Calculated properties

| Formula | Space group | Theory | Average volume per atom [Å³/atom] |
|---|---|---|---|
| NbSi2C3 | Imm2 | PBEsol | 11.5 |